Crystal & Symmetry & Case & Method & Remark & Result \\
\hline
GdCm(PO$_4$)$_2$ & I$\bar{4}$m2 & - & r²SCAN & - & E above hull 7 meV/atom; E$_{coh}$ 6.30 eV atom⁻¹; D$_{calc}$ 6.49 g/cm3; total magnetic moment 0.00 μB per formula unit \\
TiAl(101) coating on LaOBr(001) & - & - & r2SCAN+rVV10 & this method failed a lab check: a work of adhesion's change between two substrates & work of separation 0.340 J/m²; W$_{ad}$ (capped at 2γ_metal) 0.344 J/m²; angle of contact 146 ° \\
C$_{15}$H$_{13}$N$_5$O$_2$ & Pc & - & r2SCAN+rVV10 & - & m$_e$* along b 2.0 m_0; effective mass of electrons along the crystallographic a axis 8.2 m_0 \\
CePa$_2$O$_7$ & R$\bar{3}$m & - & HSE & - & calculated minimum vertical gap between the valence and conduction bands 3.00 eV; calculated electronic band gap E$_g$ with SOC included 2.79 eV; calculated spin-orbit-corrected direct band-gap energy 2.88 eV \\
ScZr$_2$Cu$_3$Al$_3$ (010) & Amm2 & outermost layer ScCuAl, subsurface Al & r²SCAN & - & WF 4.06 eV \\
K$_2$Bi$_2$SnS$_6$ & C2/m & - & r2SCAN+rVV10 & - & m*$_{DOS}$ (electrons) 1.5 m_0; N$_c$ at 300 K 4.6e+19 cm^-3; spacing of the two lowest CBs 1.19 eV; effective mass (holes) 0.77 m_0; valence band DOS mass 2.2 m_0; N$_V$ (300 K) 8.1e+19 cm^-3 \\
Al$_3$B$_2$As$_5$ & R3m & +2.4% (10$\bar{1}$0) biaxial strain, out-of-plane dimension fixed & r2SCANh & - & calculated lowest direct band-gap energy E$_{dir}$ 1.172 eV; total energy per atom referenced to zero strain 15.42 meV/atom; mean biaxial stress (tension positive) 5.117 GPa \\
Rb$_4$OI$_2$ & I4/mmm & - & r2SCAN+rVV10 & - & average Bader volume of Rb 29.4 Å^3; average Bader volume of O 20.4 Å^3; average Bader volume of I 62.5 Å^3 \\
zinc-blende BeS & F-43m & +2% biaxial strain in the (111) plane & r2SCAN+D3(BJ) & - & total energy per atom referenced to zero strain 7.884 meV/atom; mean biaxial stress (tension positive) 4.555 GPa \\
ordered Ba$_{0.25}$Sr$_{0.25}$Ca$_{0.5}$Cl$_2$ & P2/m & - & r2SCAN+rVV10 & - & abs(C$_Q$) for Sr 19.9 MHz; highest nuclear quadrupole resonance frequency of strontium 3.26 MHz; electric field gradient (EFG) V$_{zz}$ at calcium nuclei 1.83 ×10²¹ V/m²; EFG asymmetry parameter η at the Ca site 0.17; abs(C$_Q$) for Ca 1.81 MHz; highest nuclear quadrupole resonance frequency of calcium 0.387 MHz \\
cubic ErMg(111) deposited on monoclinic La$_2$SiO$_5$(010) & - & - & r2SCAN+rVV10 & - & shortest interatomic distance across the interface 2.16 Å; dipole-induced potential shift at the interface 0.77 eV \\
KCuSe & P6$_3$/mmc & neutral Cu-on-Se antisite, 24-atom supercell, referenced to the pure elements & AM05 & doubtful: it includes the strain energy of another functional's geometry & formation enthalpy 4.24 eV \\
amorphous La66Al34 oxynitride with 16% N & - & - & r2SCAN+rVV10 & a learned potential made the glass; this method failed its lab check; its conductivities tend to be low & Allen-Feldman thermal conductivity at 600 K 0.823 W m-1 K-1 \\
BaPdO$_2$ & Cmcm & - & r²SCAN & - & electric field gradient (EFG) V$_{zz}$ at barium nuclei -20.5 ×10²¹ V/m²; EFG asymmetry parameter η at the Ba site 0.74; abs(C$_Q$) for Ba 117 MHz; highest nuclear quadrupole resonance frequency of barium 63.8 MHz; electric field gradient (EFG) V$_{zz}$ at oxygen nuclei -11.4 ×10²¹ V/m²; EFG asymmetry parameter η at the O site 0.01 \\
CrCo$_3$ (0001) & P6$_3$/mmc & slab thickness = 5.9 Å & PBEsol+DMFT & - & max. long-lived d moment (PM state) 1.270 μ_B; largest instantaneous d-electron local moment 2.580 μ_B; quasiparticle mass renormalisation 1.900 \\
Ba4Sb2N & I4/mmm & - & r2SCAN+rVV10 & - & average Bader charge of Ba 1.30 e; average Bader charge of Sb -1.83 e; average Bader charge of N -1.53 e \\
La$_3$Rh$_2$C$_2$N$_3$ & I4/mmm & neutral La vacancy (6-fold site), 50-site supercell & HSE & - & D(E) averaged from about 0.4 eV below to about 0.4 eV above E$_F$ 0.200 states/eV per atom \\
ordered Cs$_2$Te$_{0.8}$S$_{0.2}$ & I4/m & - & r2SCAN+rVV10 & - & nearest-neighbour bond length d(Cs–S) 3.58 Å; nearest-neighbour bond length d(Cs–Te) 3.80 Å \\
NiIrPt & P4/nmm & - & r²SCAN & - & R at λ = 450 nm 70 %; R at λ = 550 nm 73 %; R at λ = 633 nm 75 %; R at λ = 650 nm 76 % \\
V$_3$Au$_5$ & Amm2 & - & r²SCAN & - & D$_{calc}$ 14.30 g/cm3; avg. NN distance r$_{NN}$ 2.808 Å; unit cell dimension a 4.613 Å; cell parameter along the b axis 5.844 Å; c lattice constant 9.803 Å; mean distance between the gold site and the 12 closest atoms 2.863 Å \\
Sr$_2$Cu$_3$ & Cmcm & - & r²SCAN & - & density of states at the Fermi level 0.47 per eV per atom \\
CaFeGaO$_4$ & Cmcm & - & r2SCAN+U & - & 11 component of the elastic stiffness tensor in Voigt notation 192 GPa; 12 component of the elastic stiffness tensor in Voigt notation 46.7 GPa; 13 component of the elastic stiffness tensor in Voigt notation 61.8 GPa; 22 component of the elastic stiffness tensor in Voigt notation 237 GPa; 23 component of the elastic stiffness tensor in Voigt notation 101 GPa; 33 component of the elastic stiffness tensor in Voigt notation 261 GPa \\
BaAg3AuCd & P-6m2 & - & r²SCAN & - & E$_{form}$ -0.28 eV atom⁻¹ \\
SiAs$_4$Te$_7$ (0001) & P$\bar{3}$m1 & - & band alignment in G0W0 (on r2SCAN's bands) & - & surface IP (G0W0) 4.97 eV; surface one-shot GW electron affinity at the most stable facet 4.63 eV \\
SrCaPt$_2$Ga & Imm2 & ε$_{biax}$ = -0.5% in the (010) plane & r²SCAN & - & D(E) averaged from about 0.2 eV below to about 0.2 eV above E$_F$ 0.361 states/eV per atom; total energy per atom referenced to zero strain 0.579 meV/atom; mean biaxial stress (tension positive) -0.768 GPa \\
Ba2TiS4 & P21/m & - & r2SCAN+rVV10 & - & 11 component of the elastic stiffness tensor in Voigt notation 52.6 GPa; 12 component of the elastic stiffness tensor in Voigt notation 16.4 GPa; 13 component of the elastic stiffness tensor in Voigt notation 32.8 GPa; 22 component of the elastic stiffness tensor in Voigt notation 59.5 GPa; 23 component of the elastic stiffness tensor in Voigt notation 21.4 GPa; 33 component of the elastic stiffness tensor in Voigt notation 75.2 GPa \\
thallium pentaphosphide (TlP$_5$) & Pmc2$_1$ & holes in the valence band & r2SCAN+SOC & The undoped crystal's own electrons and holes change the coefficient by 10 μV/K or more up to 10¹⁸ per cm³ at 900 K, and the second set's often at heavier doping and lower temperature too. Those values hang on the gap, and on giving electrons and holes the same relaxation time. r2SCAN usually makes a gap too narrow. HSE06 gives these bands a gap of 1.67 eV & peak thermoelectric power factor per relaxation time at 300 K 13 ×10¹⁰ W/(m K² s); peak thermoelectric power factor per relaxation time at 600 K 26 ×10¹⁰ W/(m K² s); peak thermoelectric power factor per relaxation time at 900 K 32 ×10¹⁰ W/(m K² s) \\
C$_{32}$H$_{26}$N$_2$O$_{12}$ & P$\bar{1}$ & - & r2SCAN+rVV10 & - & electron occupation of the 2p subshell per nitrogen atom 4.1; N 2p-band center vs. VBM (occupied states) -5.30 eV \\
La$_2$ZnRuO$_6$ & R$\bar{3}$ & - & r²SCAN & - & N$_V$ (300 K) 6.6e+20 cm^-3; separation of the two highest valence bands in the VBM spin channel 1.81 eV; energy distance to the opposite-spin VBM 0.44 eV \\
Ca2ZnO3 & Immm & electrons & HSE06+SOC & - & Seebeck coefficient α for a doping density of 1e+18/cm³ at 900 K -510 uV/K; Seebeck coefficient α for a doping density of 1e+19/cm³ at 900 K -315 uV/K; Seebeck coefficient α for a doping density of 1e+20/cm³ at 900 K -138 uV/K \\
TiO2-II & Pbcn & C on O's site, in the growth that favours it most & r2SCAN with HSE06 band edges & further charges may be stable & E$_f$(q = -2, E$_F$ = E$_{VBM}$) 9.71 eV \\
a-Ta$_{0.76}$Ba$_{0.24}$O$_{2.14}$ & - & - & r2SCAN+rVV10 & a learned potential made the glass & material density 7.113 g/cm3; modulus of elasticity 65.299 GPa; average number of nearest neighbors per cation 6.232; avg. bond length 2.235 Å; formation energy per atom (E$_{form}$) -3.147 eV atom⁻¹ \\